{"compound": "monoclinic Rb2TeO3", "space_group": "C2/m", "method": "r²SCAN", "electron mass (at 2° from the normal to the bc plane) [m_e]": 0.92, "electron mass (along b) [m_e]": 1.3, "electron mass (at 2° from c) [m_e]": 2.8}
{"compound": "orthorhombic SrYAgSeS2", "space_group": "Cmcm", "method": "r²SCAN", "electron mass (along a) [m_e]": 0.45, "electron mass (along c) [m_e]": 1.3, "electron mass (along b) [m_e]": 1.7}
{"compound": "tetragonal TlBa2YF8", "space_group": "I-4m2", "method": "r²SCAN", "electron mass (in the ab plane) [m_e]": 0.95}
{"compound": "triclinic C11H20N2O3", "space_group": "P1", "method": "r2SCAN+rVV10", "electron mass (at 8° from [111]) [m_e]": 9.8, "electron mass (at 18° from [1−10]) [m_e]": 14, "electron mass (at 16° from [11−1]) [m_e]": 33}
{"compound": "triclinic C3H4KN3OS3", "space_group": "P-1", "method": "r2SCAN+rVV10", "electron mass (at 2° from [10−1]) [m_e]": 0.80, "electron mass (at 23° from a) [m_e]": 6.2}
{"compound": "C32H28N10O4S2", "space_group": "P-1", "method": "r2SCAN+rVV10", "electron mass (at 4° from the normal to the bc plane) [m_e]": 1.0, "electron mass (along b) [m_e]": 3.3}
{"compound": "rhombohedral MgAl2Te4", "space_group": "R-3m", "method": "r2SCAN+rVV10", "electron mass (in the ab plane) [m_e]": 0.28, "electron mass (along c) [m_e]": 0.58}
{"compound": "triclinic C24H32N10NiO10", "space_group": "P-1", "method": "r2SCAN+rVV10", "electron mass (at 12° from [01−1]) [m_e]": 10, "electron mass (at 17° from a) [m_e]": 14, "electron mass (at 16° from [011]) [m_e]": 29}
{"compound": "C11H11NO5Zn", "space_group": "P21", "method": "r2SCAN+rVV10", "electron mass (along b) [m_e]": 11, "electron mass (at 14° from c) [m_e]": 22}
{"compound": "hexagonal CsZn4SbO7", "space_group": "P6_3mc", "method": "r²SCAN", "electron mass (in the ab plane) [m_e]": 0.22, "electron mass (along c) [m_e]": 0.21}
{"compound": "monoclinic Tl2BaTiF8", "space_group": "P2/m", "method": "r²SCAN", "electron mass (along b) [m_e]": 12, "electron mass (at 4° from [10−1]) [m_e]": 13}